r2SCAN meta-GGA gives hexagonal ε-niobium(III) nitride a wavelength at the reflectance minimum of 440 nm and a reflectance at the dip minimum of 42 %.

r2SCAN meta-GGA gives La3Cu2Ag (space group P-3m1) a wavelength at the reflectance minimum of 570 nm and a reflectance at the dip minimum of 49 %.

r2SCAN meta-GGA predicts that TiVMo6 (space group P4/mmm) has a wavelength at the reflectance minimum of 390 nm and a reflectance at the dip minimum of 54 %.

r2SCAN meta-GGA predicts that TaVB (space group Pnma) has a wavelength at the reflectance minimum of 410 nm and a reflectance at the dip minimum of 46 %.

r2SCAN meta-GGA gives Sr2Ni3GaGe4 (space group P-4m2) a wavelength at the reflectance minimum of 420 nm and a reflectance at the dip minimum of 35 %.

r2SCAN meta-GGA predicts that Hf3Zr2Sn (space group Cmmm) has a wavelength at the reflectance minimum of 550 nm and a reflectance at the dip minimum of 49 %.

r2SCAN meta-GGA predicts that ScNiZnIn (space group F-43m) has a wavelength at the reflectance minimum of 490 nm and a reflectance at the dip minimum of 41 %.

r2SCAN meta-GGA gives Sc3Ru2Cu (space group P4/mmm) a wavelength at the reflectance minimum of 610 nm and a reflectance at the dip minimum of 44 %.

r2SCAN meta-GGA gives MoPdAu (space group I4mm) a wavelength at the reflectance minimum of 510 nm and a reflectance at the dip minimum of 51 %.

r2SCAN meta-GGA gives ZrTa2Mo (space group Immm) a wavelength at the reflectance minimum of 520 nm and a reflectance at the dip minimum of 50 %.

r2SCAN meta-GGA predicts that TiNbAl (space group P6_3/mmc) has a wavelength at the reflectance minimum of 390 nm and a reflectance at the dip minimum of 50 %.

r2SCAN meta-GGA predicts that ordered Ta0.25Nb0.75Mo2 (space group Immm) has a wavelength at the reflectance minimum of 550 nm and a reflectance at the dip minimum of 55 %.

r2SCAN meta-GGA gives CaZn2Si2 (space group P4/nmm) a wavelength at the reflectance minimum of 740 nm and a reflectance at the dip minimum of 40 %.

r2SCAN meta-GGA predicts that Zr4ZnGeC2 (space group P-6m2) has a wavelength at the reflectance minimum of 420 nm and a reflectance at the dip minimum of 39 %.

r2SCAN meta-GGA predicts that Hf2NbIn (space group P4/mmm) has a wavelength at the reflectance minimum of 520 nm and a reflectance at the dip minimum of 45 %.

r2SCAN meta-GGA predicts that SrCuGaAl (space group R3m) has a wavelength at the reflectance minimum of 560 nm and a reflectance at the dip minimum of 41 %.